r2SCAN+rVV10 run on potassium mercury fluoride (KHg₂F₆) in C2/m, No. 12 finished: mean Bader charge on potassium atoms = 0.92 e, mean Bader charge on mercury atoms = 1.46 e, mean Bader charge on fluorine atoms = -0.64 e
r2SCAN+rVV10 with HSE06 band edges run on barium titanium sulfide (Ba₃TiS₅) in I4/mcm, No. 140, K dopant on a Ba site (KBa), site 8h at 0.16 0.66 0, in the growth that favours it most finished: E_form (E_F at midgap) = -0.19 eV
HSE06 + SOC run on yttrium tungsten nitride (YWN₃) in C2/c, No. 15, valence-band holes finished: maximum S²σ/τ at 300 K = 5.8 ×10¹⁰ W/(m K² s), maximum S²σ/τ at 600 K = 13 ×10¹⁰ W/(m K² s), maximum S²σ/τ at 900 K = 23 ×10¹⁰ W/(m K² s)
DFT-r2SCAN run on ytterbium manganese phosphide (Yb₂Mn₁₂P₇) in P6̄, No. 174 finished: compression modulus = 81 GPa
DFT-r2SCAN run on TiNi2Pb in Fm-3m finished: DOS within ~0.2 eV of E_F = 0.603 states/eV per atom, average band velocity magnitude at E_F = 3.475 10⁵ m/s
DFT-HSE06 run on amorphous Si–O (33.3 at.% Si and 66.7 at.% O), Ag at an interstitial site (Agᵢ) (remark: this method failed its lab check; a learned potential made the glass; HSE06 spreads holes too much in silica; often metastable) finished: σ of ε(+2/+1) − E_VBM over sites = 0.13 eV
r2SCAN+rVV10 run on LuAg3Br6 in C2/c finished: net magnetization = 0.00 Bohr magnetons per atom
DFT-HSE06 run on KCuSeBr6 in C2 finished: calculated direct gap E_g^dir = 1.92 eV, calculated electronic band gap E_g with SOC included = 1.79 eV
DFT-r2SCAN run on Li2RhPtCd2In2 in P-4m2 finished: L* (CIELAB colour) = 77, CIELAB red-green coordinate a* = 8, b* (CIELAB color) = 9, C* (CIELAB color) = 13
DFT-r2SCAN run on intermetallic Sc₄Ga₂Al₅ in P2/m, No. 10 finished: mean interband ε″ (800–2500 nm) = 32
DFT-r2SCAN run on MnAu2Ga in Fm-3m, +2.4% uniaxial strain along [110] (remark: doubtful: the k-mesh, or the interpolation on it, may be too coarse) finished: strain energy = 1.060 meV atom⁻¹, uniaxial normal stress (compression negative) = 0.169 GPa
r2SCAN+rVV10 run on hexagonal AlB₂(101̄1) on top of cubic SrCl₂(111) finished: shortest interatomic distance across the interface = 2.42 angstrom, interface dipole barrier = 0.54 eV
DFT-HSE06 run on Sr4P2O in P21/m finished: calculated energy band gap = 1.03 eV
r2SCAN+rVV10 run on Ag₃SbSe₄ in Pmn2₁, No. 31 finished: ΔE_hull = 46 meV atom⁻¹, atomization energy per atom = 3.01 eV atom⁻¹, density = 6.06 g/cm^3, energy of formation including the spin-orbit interaction = -0.120 eV atom⁻¹
r2SCAN+rVV10 run on osmium tetrabromide (010) surface in Pbca, No. 61, outermost layer a half layer of Br, subsurface a half layer of Br and Os, from the bulk band edges finished: CBM depth below vacuum = 5.86 eV
PET-OMat-S (machine-learned potential) run on CsTlZn2Sb2 in P-3m1 finished: E_form = -0.20 eV atom⁻¹
rMS-RPBEl run on potassium azide in R3̄m, No. 166 finished: conduction-band effective mass = 1.16 mₑ
r2SCAN+U run on MnFeTi(PO4)3 in R3c finished: maximum sphere-projected spin moment = 4.33 μB, mean spin-splitting energy over the uppermost 1 eV of the occupied bands = 0.009 eV, average spin splitting in the lowest 1 eV of unoccupied states = 0.004 eV, energy difference E_non-AM − E_AM between the most stable non-altermagnetic and altermagnetic orders = 2.5 meV per magnetic atom
HSE06 + SOC run on calcium gallium tin oxide (CaGa₂SnO₆) in R3̄, No. 148, valence-band holes finished: S at carrier concentration 1e+18 cm⁻³ and T = 900 K = 906 μV K⁻¹, S at carrier concentration 1e+19 cm⁻³ and T = 900 K = 707 μV K⁻¹, S at carrier concentration 1e+20 cm⁻³ and T = 900 K = 509 μV K⁻¹, S at carrier concentration 1e+21 cm⁻³ and T = 900 K = 310 μV K⁻¹
DFT-r2SCAN run on barium copper phosphide (BaCu₈P₄) in I4/m, No. 87 finished: 1D u_rms(Ba) at 0 K = 0.042 angstrom, 1D u_rms(Cu) at 0 K = 0.049 angstrom, 1D u_rms(P) at 0 K = 0.049 angstrom
PBEsol with the coupling to phonons run on intermetallic Sr₂Ag₅Al₅ in Pmmm, No. 47 finished: γ = 15.64 mJ/(mol K²)
r2SCAN+U run on Rb2VOF4 in Pna21 finished: saturation magnetisation μ_0M_s = 0.089 T
r2SCAN+rVV10 run on ordered CdTe₀.₂S₀.₈ in I4̄m2, No. 119 finished: density = 5.08 g/cm^3, decomposition energy ΔE_d (compound minus competing phases) = 23 meV atom⁻¹, atomization energy per atom = 2.85 eV atom⁻¹
r2SCAN+U run on rhombohedral lanthanum cobalt manganite, at 600 K finished: frequency at 50% cumulative lattice thermal conductivity for 100 nm grains = 117 cm⁻¹, frequency at 90% cumulative lattice thermal conductivity for 100 nm grains = 484 cm⁻¹